Simulation summary

compound & symmetry & method & colour CIELAB (L*) & colour CIELAB (a*) & colour CIELAB (b*) & colour CIELAB (C*) \\
\hline
PtAg2Zn3 & Cmmm & DFT (r2SCAN) & 92 & -6 & 35 & 36 \\
BaCaNiZn & R3m, rhombohedral & r2SCAN+rVV10 & 82 & 0.00 & 7 & 7 \\
GaLaSn & Cc, monoclinic & DFT (r2SCAN) & 76 & 0.00 & -2 & 2 \\
Ag$_{2}$Au$_{4}$Zn$_{5}$ & C2/m, monoclinic & DFT (r2SCAN) & 92 & 0.00 & 4 & 4 \\
AgLa$_{3}$Ni$_{8}$ & R3m, rhombohedral & DFT (r2SCAN) & 79 & -1 & 3 & 3 \\
Au$_{2}$YZn$_{2}$ & I4/mmm, tetragonal & DFT (r2SCAN) & 81 & 11 & 11 & 16 \\
Sc8CO3N3 & R-3m & DFT (r2SCAN) & 58 & -2 & 17 & 17 \\
Au$_{3}$Bi$_{4}$PdSr$_{2}$ & P-4m2, tetragonal & r2SCAN+rVV10 & 75 & 1 & 1 & 2 \\
InMg$_{3}$Pt$_{4}$ & I4/mmm, tetragonal & DFT (r2SCAN) & 79 & 4 & 0.00 & 4 \\
Mg$_{2}$Rh$_{3}$Zr$_{2}$ & R-3m, rhombohedral & DFT (r2SCAN) & 77 & -3 & 10 & 10 \\
Pt$_{2}$ScSn & Cmcm, orthorhombic & DFT (r2SCAN) & 76 & -3 & 5 & 6 \\
Ni$_{2}$Zr$_{3}$ & Immm, orthorhombic & DFT (r2SCAN) & 81 & 1 & 5 & 5 \\